crystal, space group, functional, atomic volume [Å³/atom]
Cr3Co6In2Ga, Immm, SevenNet-0 (machine-learned potential), 12.8